At the r2SCAN+rVV10 level, Bi3S5 (space group P21/m) shows a magnetic moment of 0.00 μB/formula unit.
At the r2SCAN level, β-RbNdMo2O8 (remark: 4f moments left out) shows a magnetic moment of 0.00 μB/formula unit.
According to r2SCAN+U, Co3 Fe8 O16 Zn1 (space group P1) has a magnetic moment of 19.00 μB/formula unit.
According to r2SCAN, Cr1 Mo1 Ni1 Rh1 (space group Pmmm) has a magnetic moment of 1.1 μB/formula unit.
At the PBEsol level, Co2 Fe2 Ga2 Ni1 Rh1 (space group P-4m2) (remark: another spin order may be lower) shows a magnetic moment of 9.10 μB/formula unit.
At the PBEsol level, N4 Sc3 V1 (space group Cmmm) shows a magnetic moment of 0.46 μB/formula unit.
At the r2SCAN level, Ca1 H1 Pt2 Zn1 (space group P4/mmm) shows a magnetic moment of 0.00 μB/formula unit.
According to HSE06, Fe2 Ge1 Mn1 Si1 (space group Pmm2) (remark: another spin order may be lower) has a magnetic moment of 8.75 μB/formula unit.